DFT results

When Mn₃FeSi₄ [R3] is calculated with r2SCAN meta-GGA, the unit cell volume (hexagonal axes) is 278.4 Å³ and the number of atoms in the cell is 24.

When Lu₃InC [Pm3̄m] is calculated with DFT (PBEsol), the cell volume V is 105.1 Å³ and the number of formula units Z is 1.

When Sillén X1 phase BaBiO₂Br is calculated with r2SCAN meta-GGA, the volume of the conventional unit cell (Z = 4) is 467.2 Å³.

When CeNiCu [Pnma] is calculated with r2SCAN meta-GGA, the unit cell volume (12 atoms) is 204.7 Å³ and the volume per atom is 17.06 Å³.

We ran r2SCAN meta-GGA on Ra₂SrS₃ [Immm] and found that its conventional cell volume (Z = 2) is 400.6 Å³ and its volume per atom is 33.39 Å³.

When RbMn₃CrO₈ [R3m] is calculated with r²SCAN+rVV10, the unit cell volume (hexagonal axes, 39 atoms) is 572.5 Å³ and the volume per atom is 14.68 Å³.

When LaPtSbO₆ [P312] is calculated with SevenNet-l3i5 (machine-learned potential), the unit cell volume (9 atoms) is 129.2 Å³.

We ran DFT (PBEsol) on Au6Mn5 [Immm] and found that its volume of the conventional unit cell is 352.4 Å³ and its number of formula units Z is 2.

We ran CHGNet 0.3.0 (machine-learned potential) on Cd₂STe [P4/mmm] and found that its cell volume V (4 atoms) is 102.0 Å³.

We ran HSE12s on W₂SiP [P4mm] and found that its conventional cell volume (Z = 1) is 54.78 Å³.

We ran r2SCAN meta-GGA on Na2CdCl4 [I-42d] and found that its volume of the unit cell is 717.4 Å³ and its number of atoms in the cell is 28.

When AlGaF₆ [R3̄] is calculated with PET-OMAD-S (machine-learned potential), the volume of the unit cell (hexagonal axes) is 274.8 Å³ and the number of atoms in the cell is 24.